{"compound": "C1 In1 Ru1 Y2", "space_group": "P4/mmm, #123", "method": "DFT (r2SCAN)", "g(E_F) [per eV per atom]": 0.54}
{"compound": "Zr8Cu3Zn", "space_group": "P4/mmm", "method": "DFT (r2SCAN)", "g(E_F) [per eV per atom]": 0.67}
{"compound": "Ni8 Pt1 Zr3", "space_group": "R3m, #160", "method": "DFT (r2SCAN)", "g(E_F) [per eV per atom]": 0.67}
{"compound": "Ag5 Pd1 Se5", "space_group": "C2/m, #12", "method": "DFT (r2SCAN)", "g(E_F) [per eV per atom]": 0.35}
{"compound": "Ir1 Pd1 Sc2", "space_group": "P4/mmm, #123", "method": "DFT (r2SCAN)", "g(E_F) [per eV per atom]": 0.47}
{"compound": "Ag1 Al2 Pd9", "space_group": "P4/mmm, #123", "method": "DFT (r2SCAN)", "g(E_F) [per eV per atom]": 0.80}
{"compound": "Au1 La1 Pt1 Y1", "space_group": "Amm2, #38", "method": "DFT (r2SCAN)", "g(E_F) [per eV per atom]": 0.65}
{"compound": "Fe1 Mo1 P2", "space_group": "P63/mmc, #194", "method": "DFT (r2SCAN)", "g(E_F) [per eV per atom]": 0.32}
{"compound": "Cd1 Hg2 Ti1", "space_group": "P4/mmm, #123", "method": "DFT (r2SCAN)", "g(E_F) [per eV per atom]": 0.53}
{"compound": "ScZrIrZn", "space_group": "F-43m", "method": "DFT (r2SCAN)", "g(E_F) [per eV per atom]": 0.40}
{"compound": "Y2MnZnC", "space_group": "P4/mmm", "method": "DFT (r2SCAN)", "g(E_F) [per eV per atom]": 0.58}
{"compound": "Y1 Zn5", "space_group": "P6/mmm, #191", "method": "DFT (r2SCAN)", "g(E_F) [per eV per atom]": 0.30}
{"compound": "N1 Ni8", "space_group": "Fm-3m, #225", "method": "DFT (r2SCAN)", "g(E_F) [per eV per atom]": 1.18}
{"compound": "Ca1 Ge2 Pt3", "space_group": "C2/m, #12", "method": "DFT (r2SCAN)", "g(E_F) [per eV per atom]": 0.34}
{"compound": "Pt4 Y1 Zn8", "space_group": "I4/mmm, #139", "method": "DFT (r2SCAN)", "g(E_F) [per eV per atom]": 0.37}
{"compound": "CaScAgSn", "space_group": "F-43m", "method": "DFT (r2SCAN)", "g(E_F) [per eV per atom]": 0.53}